Simulation summary

formula & space group & system & functional & a-axis length [Å] & cell length c [Å] & ⟨d$_{NN}$⟩ (dopant site, 9-fold coordination) [Å] & relative change in mean atomic volume [%] \\
\hline
BaFe$_2$Al$_9$ & P6/mmm & manganese incorporated on the iron sublattice, dopant: Mn, 25% & DFT-PBEsol & 7.976 & 3.888 & 2.470 & 0.726 \\